Computed values

| formula | space group | functional | result |
|---|---|---|---|
| Ba2Au4InGa3 | P-4m2 | DFT-r2SCAN | resistivity times mean free path along worst axis 27.1 ×10⁻¹⁶ Ω m² |
| Sr2Mg2Al15 | R-3m | DFT-r2SCAN | resistivity times mean free path along worst axis 16.2 ×10⁻¹⁶ Ω m² |
| Hf4PdGa | I422 | DFT-r2SCAN | resistivity times mean free path along worst axis 28.4 ×10⁻¹⁶ Ω m² |
| Ti2AuZn | Pmmm | DFT-r2SCAN | resistivity times mean free path along worst axis 18.4 ×10⁻¹⁶ Ω m² |
| AgAuBi | P4/nmm | DFT-r2SCAN | resistivity times mean free path along worst axis 13.3 ×10⁻¹⁶ Ω m² |
| LaPtGaAl2 | I4mm | DFT-r2SCAN | resistivity times mean free path along worst axis 21.5 ×10⁻¹⁶ Ω m² |
| LaMg6Ag2 | P4/mmm | DFT-r2SCAN | resistivity times mean free path along worst axis 19.6 ×10⁻¹⁶ Ω m² |
| PrNiSi2 | Cmcm | DFT-r2SCAN | resistivity times mean free path along worst axis 22.4 ×10⁻¹⁶ Ω m² |
| Ca2NiRh3Sn4 | P-4m2 | DFT-r2SCAN | resistivity times mean free path along worst axis 28.2 ×10⁻¹⁶ Ω m² |
| GdNiGa4 | Cmcm | DFT-r2SCAN | resistivity times mean free path along worst axis 33.5 ×10⁻¹⁶ Ω m² |
| CoNi2ZnN | P4/mmm | DFT-r2SCAN | resistivity times mean free path along worst axis 22.3 ×10⁻¹⁶ Ω m²; spin polarisation of current 45 % |
| RhPd2Au | R-3m | DFT-r2SCAN | resistivity times mean free path along worst axis 11.3 ×10⁻¹⁶ Ω m²; spin polarisation of current 6 % |
| Y2NbCo2 | Immm | DFT-r2SCAN | resistivity times mean free path along worst axis 39.2 ×10⁻¹⁶ Ω m² |
| Ta2Pt9Cu | P4/mmm | DFT-r2SCAN | resistivity times mean free path along worst axis 24.3 ×10⁻¹⁶ Ω m² |
| Ba6Te3SeI2 | C2/m | r2SCAN+rVV10 | resistivity times mean free path along worst axis 40.8 ×10⁻¹⁶ Ω m² |
| Ba2Mg2Ag | C2/c | DFT-r2SCAN | resistivity times mean free path along worst axis 39.4 ×10⁻¹⁶ Ω m²; spin polarisation of current -10 % |
| Cu5Zn2Al2 | C2/m | DFT-r2SCAN | resistivity times mean free path along worst axis 12.5 ×10⁻¹⁶ Ω m² |
| BaLaAg10 | Pmmm | DFT-r2SCAN | resistivity times mean free path along worst axis 27.6 ×10⁻¹⁶ Ω m² |
| IrNb4S8 | P63/mmc | DFT-r2SCAN | resistivity times mean free path along worst axis 60.7 ×10⁻¹⁶ Ω m² |
| Sc2Co5Zn5 | Pmmm | DFT-r2SCAN | resistivity times mean free path along worst axis 22.6 ×10⁻¹⁶ Ω m²; spin polarisation of current 60 % |
| Ta3MnFe2 | Cmmm | DFT-r2SCAN | resistivity times mean free path along worst axis 16.1 ×10⁻¹⁶ Ω m²; spin polarisation of current 5 % |
| La7Zn3N2 | Cmmm | DFT-r2SCAN | resistivity times mean free path along worst axis 30.8 ×10⁻¹⁶ Ω m² |
| Ni3CuAl2 | Cmmm | DFT-r2SCAN | resistivity times mean free path along worst axis 21.6 ×10⁻¹⁶ Ω m² |
| HfRu2RhB | P4/mmm | DFT-r2SCAN | resistivity times mean free path along worst axis 21.8 ×10⁻¹⁶ Ω m² |